DFT results

* Rb3Ce2YTe6 (C2/m): r2SCAN+rVV10 theoretical bandgap 1.1 eV
* Pt₃SnS₈ (C2/m), -1.2% isotropic strain within the (100) plane: r2SCAN+rVV10 volume per atom 20 Å³ per atom